Computed values

[r2SCAN meta-GGA] Hf3PAs (Cmcm): DOS within ~0.4 eV of EF = 0.467 states/eV per atom
[r2SCAN+U] CoRhAsO6 (P-31c), at 600 K: third-order anharmonic force in classically sampled thermal configurations as a percent of the harmonic force = 17, 100 × τ_4ph⁻¹/τ_total⁻¹ for heat-carrying modes = 8, Wigner coherence term as a percentage of total κL = 6